| formula | space group | method | result |
|---|---|---|---|
| ScPdIn | P-62m | r2SCAN | E$_{hull}$ 0.0 meV/atom; E$_{coh}$ 4.32 eV per atom; total density of states (TDOS) at E$_F$ 0.71 per eV per atom; Sommerfeld constant without mass enhancement 5.01 mJ/(mol K²); D$_{calc}$ 7.61 g/cc |
| cubic intermetallic HfRuFe₄ | F4̄3m, No. 216 | PBEsol+DMFT | Sommerfeld parameter γ 103.74 mJ/(mol K²) |